With PBEsol+DMFT, we obtain for CsVS2 (C2/c) (-3% uniaxial strain along [010], other dimensions held) an electronic heat capacity coefficient of 29.720 mJ/(mol K²).
With PBEsol+DMFT, we obtain for rhombohedral TiW6Al (R-3m) an electronic heat capacity coefficient of 16.008 mJ/(mol K²).
With PBEsol+DMFT, we obtain for L12 VRh3 (+2.4% equibiaxial strain in (111), other strain components zero) an electronic heat capacity coefficient of 7.112 mJ/(mol K²).
Calculations on tetragonal CoNi3 (I4/mmm) with PBEsol+DMFT yield an electronic heat capacity coefficient of 109.92 mJ/(mol K²).
Calculations on Hf3Fe2Ni (I4/mmm) (I4/mmm order with 56% unlike pairs) with PBEsol+DMFT yield an electronic heat capacity coefficient of 11.934 mJ/(mol K²).
Calculations on tetragonal Fe5Al4Si (110) (P4/mmm) (slab thickness = 4.0 Å) with PBEsol+DMFT yield an electronic heat capacity coefficient of 157.9 mJ/(mol K²).
With PBEsol+DMFT, we obtain for hexagonal Re3Co (P6_3/mmc) an electronic heat capacity coefficient of 12.552 mJ/(mol K²).
In experiments on Pt0.5Ni0.5 (alloy, disordered fcc, Fm-3m), the Sommerfeld coefficient is 12.81 mJ/(mol K²) (polycrystal, disordered, low-temperature specific heat). With PBEsol+DMFT, we obtain for L10 NiPt (P4/mmm) an electronic heat capacity coefficient of 15.002 mJ/(mol K²).
Calculations on orthorhombic TaNb2Si6 (001) (C222) (slab thickness = 6.6 Å) with PBEsol+DMFT yield an electronic heat capacity coefficient of 18.711 mJ/(mol K²).
Calculations on rhombohedral TiAlH6 (R-3) with PBEsol+DMFT yield an electronic heat capacity coefficient of 7.912 mJ/(mol K²).
With PBEsol+DMFT, we obtain for CaF2-type NiSi2 ((111)-plane biaxial strain: +1.2%) an electronic heat capacity coefficient of 2.163 mJ/(mol K²).
Calculations on orthorhombic IrRh2Co4 (Imm2) with PBEsol+DMFT yield an electronic heat capacity coefficient of 66.311 mJ/(mol K²).
With PBEsol+DMFT, we obtain for monoclinic Pd3TeS3Se2 (Cm) an electronic heat capacity coefficient of 9.729 mJ/(mol K²).
With PBEsol+DMFT, we obtain for orthorhombic Ni2CuAl (Pmmm) an electronic heat capacity coefficient of 4.296 mJ/(mol K²).
With PBEsol+DMFT, we obtain for monoclinic NiGe2P3 (Cm) (in the NiSi2P3 lattice) an electronic heat capacity coefficient of 4.518 mJ/(mol K²).
With PBEsol+DMFT, we obtain for cubic Cr6InP (Pm-3) (in the Cr6AlP lattice) an electronic heat capacity coefficient of 17.112 mJ/(mol K²).